Computed values

formula, functional, unit cell volume [Å³], number of atoms in the cell
cubic InN, DFT-PBEsol, 124.2, 8